Computed values

Ca3Mg2Zn9 (Immm) was studied in r2SCAN, where its imaginary part of the interband dielectric function at 3 eV equals 9.8 and its imaginary part of the interband dielectric function at 5 eV equals 3.9. Within r2SCAN, Nb2Rh9Zn (P4/mmm) is found to have an imaginary part of the interband dielectric function at 3 eV of 28 and an imaginary part of the interband dielectric function at 5 eV of 7.2. Within r2SCAN, Y2Sc2Si2O (I4/mmm) is found to have an imaginary part of the interband dielectric function at 0.5 eV of 39, an imaginary part of the interband dielectric function at 0.75 eV of 21, an imaginary part of the interband dielectric function at 1 eV of 15, an imaginary part of the interband dielectric function at 1.25 eV of 13, an imaginary part of the interband dielectric function at 1.5 eV of 14 and an imaginary part of the interband dielectric function at 2 eV of 16. Within r2SCAN, Zr3SnN (Cmcm) is found to have an imaginary part of the interband dielectric function at 0.5 eV of 48, an imaginary part of the interband dielectric function at 0.75 eV of 37, an imaginary part of the interband dielectric function at 1 eV of 30, an imaginary part of the interband dielectric function at 1.25 eV of 24, an imaginary part of the interband dielectric function at 1.5 eV of 22 and an imaginary part of the interband dielectric function at 2 eV of 15. Within r2SCAN, Li2Au2GaGe (P-6m2) is found to have an imaginary part of the interband dielectric function at 0.5 eV of 31, an imaginary part of the interband dielectric function at 0.75 eV of 26, an imaginary part of the interband dielectric function at 1 eV of 42, an imaginary part of the interband dielectric function at 1.25 eV of 27, an imaginary part of the interband dielectric function at 1.5 eV of 19 and an imaginary part of the interband dielectric function at 2 eV of 18. LaSc2Se4 (Cmcm) was studied in r2SCAN, where its imaginary part of the interband dielectric function at 0.5 eV equals 13, its imaginary part of the interband dielectric function at 0.75 eV equals 13, its imaginary part of the interband dielectric function at 1 eV equals 6.0, its imaginary part of the interband dielectric function at 1.25 eV equals 3.7, its imaginary part of the interband dielectric function at 1.5 eV equals 1.5 and its imaginary part of the interband dielectric function at 2 eV equals 0.69. Y6As5F (C2/m) was studied in r2SCAN, where its imaginary part of the interband dielectric function at 0.5 eV equals 16, its imaginary part of the interband dielectric function at 0.75 eV equals 7.5, its imaginary part of the interband dielectric function at 1 eV equals 4.2, its imaginary part of the interband dielectric function at 1.25 eV equals 2.7, its imaginary part of the interband dielectric function at 1.5 eV equals 2.2 and its imaginary part of the interband dielectric function at 2 eV equals 3.9. Within r2SCAN, Ba2Pt4CuGe3 (P-4m2) is found to have an imaginary part of the interband dielectric function at 0.5 eV of 68, an imaginary part of the interband dielectric function at 0.75 eV of 37, an imaginary part of the interband dielectric function at 1 eV of 20, an imaginary part of the interband dielectric function at 1.25 eV of 18, an imaginary part of the interband dielectric function at 1.5 eV of 18 and an imaginary part of the interband dielectric function at 2 eV of 11. Zr3Pd3Zn2Al (Amm2) was studied in r2SCAN, where its imaginary part of the interband dielectric function at 3 eV equals 13 and its imaginary part of the interband dielectric function at 5 eV equals 9.8. Within r2SCAN, BaCuAs2 (Fmm2) is found to have an imaginary part of the interband dielectric function at 0.5 eV of 21, an imaginary part of the interband dielectric function at 0.75 eV of 13, an imaginary part of the interband dielectric function at 1 eV of 10, an imaginary part of the interband dielectric function at 1.25 eV of 8.7, an imaginary part of the interband dielectric function at 1.5 eV of 7.7 and an imaginary part of the interband dielectric function at 2 eV of 3.8. Within r2SCAN, La15Mg4In (P4/mmm) is found to have an imaginary part of the interband dielectric function at 0.5 eV of 52, an imaginary part of the interband dielectric function at 0.75 eV of 43, an imaginary part of the interband dielectric function at 1 eV of 46, an imaginary part of the interband dielectric function at 1.25 eV of 41, an imaginary part of the interband dielectric function at 1.5 eV of 36 and an imaginary part of the interband dielectric function at 2 eV of 21. AgAu2Zn (Imm2) was studied in r2SCAN, where its imaginary part of the interband dielectric function at 3 eV equals 6.8 and its imaginary part of the interband dielectric function at 5 eV equals 4.2. Within r2SCAN, Yb3Pt2Ga9 (Immm) is found to have an imaginary part of the interband dielectric function at 0.5 eV of 65, an imaginary part of the interband dielectric function at 0.75 eV of 55, an imaginary part of the interband dielectric function at 1 eV of 35, an imaginary part of the interband dielectric function at 1.25 eV of 28, an imaginary part of the interband dielectric function at 1.5 eV of 37 and an imaginary part of the interband dielectric function at 2 eV of 28. Within r2SCAN, Ca3Ni2Zn7 (R-3m) is found to have an imaginary part of the interband dielectric function at 3 eV of 7.1 and an imaginary part of the interband dielectric function at 5 eV of 4.7. Mg3Ni4Ga (I4/mmm) was studied in r2SCAN, where its imaginary part of the interband dielectric function at 0.5 eV equals 50, its imaginary part of the interband dielectric function at 0.75 eV equals 28, its imaginary part of the interband dielectric function at 1 eV equals 20, its imaginary part of the interband dielectric function at 1.25 eV equals 17, its imaginary part of the interband dielectric function at 1.5 eV equals 15 and its imaginary part of the interband dielectric function at 2 eV equals 11. MgPd2Ga5 (Immm) was studied in r2SCAN, where its imaginary part of the interband dielectric function at 0.5 eV equals 78, its imaginary part of the interband dielectric function at 0.75 eV equals 63, its imaginary part of the interband dielectric function at 1 eV equals 44, its imaginary part of the interband dielectric function at 1.25 eV equals 32, its imaginary part of the interband dielectric function at 1.5 eV equals 28 and its imaginary part of the interband dielectric function at 2 eV equals 24.